Calculated properties

Within r²SCAN, V4BeC2 (Cmcm) is found to have a magnetic moment per atom of 0.00 μ_B/atom. Within r²SCAN, Zn2GaSn (I-42d) is found to have an unscreened Drude plasma energy of 6.39 eV, a smallest principal value of unscreened ħω_p of 3.00 eV, a lowest plasmon frequency of 13.14 eV, a solar absorptivity of the opaque material of 28 %, a fraction of daylight transmitted by a 10-nm-thick film of 10 % and a bandwidth of hyperbolic dispersion of 0.47 eV. CsRbSF6 (P3m1) was studied in PET-MAD-S 1.6 (machine-learned potential), where its volume equals 17.2 Å3/atom. Within rVV10, Sc2ZrS4 (Cmmm) is found to have a ΔEf of -1.96 eV per atom. Within r2SCAN+rVV10, Tl3PaU2Te6 (C2/m) is found to have a volume of 34.7 Å3/atom. Cs2Mg3ScF12 (R-3m) was studied in r²SCAN, where its volume equals 15.9 Å3/atom. CaEu2IrO6 (P2_1/c) was studied in r²SCAN, where its theoretical VBM–CBM gap equals 0.00 eV. CuAlSnSe4 (I-4) was studied in r2SCAN + SOC (remark: The undoped crystal's own electrons and holes change the coefficient by 10 μV/K or more up to 10¹⁸ per cm³ at 900 K, and the second set's often at heavier doping and lower temperature too. Those values hang on the gap, and on giving electrons and holes the same relaxation time. r2SCAN usually makes a gap too narrow. HSE06 gives these bands a gap of 1.52 eV), where its intrinsic Seebeck coefficient at 600 K with DOS scattering equals -732 μV K⁻¹ and its intrinsic Seebeck coefficient at 900 K with DOS scattering equals -478 μV K⁻¹. UOs2Si2 (I4/mmm) was studied in r²SCAN, where its U-projected mean phonon frequency equals 91 cm-1, its Os-projected mean phonon frequency equals 146 cm-1 and its Si-projected mean phonon frequency equals 370 cm-1. Within r2SCAN + SOC, AgSbF6 (Fm-3m) is found to have a VB spin splitting of 0.00 meV, a valence-band linear Rashba/Dresselhaus spin-splitting coefficient of 0.00 eV Å, a CB spin splitting of 0.00 meV and a conduction-band spin-splitting constant α of 0.00 eV Å. Within r²SCAN, CaNi2Cu3 (P6/mmm) is found to have a nickel 3d occupation number per atom of 9.1, a nickel 3d band centre (filled states only, Fermi level at zero) of -1.23 eV, a copper 3d occupation number per atom of 9.8 and a copper 3d band centre (filled states only, Fermi level at zero) of -3.02 eV. LaCo2Ge (P6_3/mmc) was studied in r²SCAN, where its volume dependence of the magnetic moment, ∂ln m/∂ln V equals 1.05 and its B equals 84.7 GPa. Within r²SCAN, AuGa (Cmcm) is found to have a product of resistivity and electron mean free path along the least favourable axis of 13.9 ×10⁻¹⁶ Ω m². Within HSE06, CaB2O4 (P2_1) is found to have a theoretical VBM–CBM gap of 8.40 eV. BaLaCdNbO6 (P1) was studied in r²SCAN, where its hole mass 12° off the bc-plane normal equals 0.71 mₑ, its effective mass of holes in a direction inclined at 12° to [01−1] equals 0.94 mₑ and its effective mass of holes in a direction inclined at 4° to [011] equals 20 mₑ. BaVSe3 (Cmc21) was studied in r2SCAN+rVV10, where its average atomic basin volume of barium from Bader analysis equals 26.9 Å^3, its average atomic basin volume of vanadium from Bader analysis equals 9.9 Å^3 and its average atomic basin volume of selenium from Bader analysis equals 29.4 Å^3. NaGa(CO3)2 (R-3) was studied in r2SCAN shifted to the HSE06 gap, where its n∞ equals 1.66, its ε_inf equals 2.76, its n(589 nm) equals 1.68, its static electronic birefringence equals 0.202, its birefringence at 589 nm equals 0.212 and its νd equals 60. Within r²SCAN, Ba2Pt4GaSb3 (P-4m2) is found to have an EFG tensor eigenvalue Vzz for Ba of -0.85 ×10²¹ V/m², a Ba quadrupolar coupling constant CQ (absolute value) of 4.83 MHz, a highest ν_NQR(Ba) of 2.44 MHz, an EFG tensor eigenvalue Vzz for Ga of -2.13 ×10²¹ V/m² and an EFG asymmetry parameter η at the Ga site of 0.00. Within PET-OMat-S (machine-learned potential), CoAs (Pnma) is found to have a highest Γ-point phonon frequency of the simulation cell of 293.5 cm-1. Within r²SCAN, MgZnSeS (R3m) (remark: without LO-TO splitting) is found to have a highest Γ-point phonon frequency of 346 cm-1. Within r2SCAN+rVV10, B0.51Ti0.25Al0.24O1.63 glass (remark: a learned potential made the glass) is found to have a vibrational specific heat (harmonic, T = 100 K) of 0.275 J/g·K, a vibrational specific heat (harmonic, T = 150 K) of 0.432 J/g·K, a vibrational specific heat (harmonic, T = 200 K) of 0.569 J/g·K, a vibrational specific heat (harmonic, T = 250 K) of 0.683 J/g·K, a vibrational specific heat (harmonic, T = 300 K) of 0.779 J/g·K and a vibrational specific heat (harmonic, T = 400 K) of 0.922 J/g·K. Rh2GeS5 (Pnnm) was studied in r2SCAN+rVV10, where its magnetic moment per atom equals 0.00 μ_B/atom. Within PBEsol, CoPd3 (P4/mmm) (ε_biax = +1% in the (001) plane) is found to have a lowest ω_opt(Γ) (< 0 if imaginary) of 116.3 cm-1. Mn5SnO8 (P1) was studied in r2SCAN+U, where its minimum manganese–oxygen bond distance d_min equals 1.89 Å and its minimum tin–oxygen bond distance d_min equals 1.96 Å.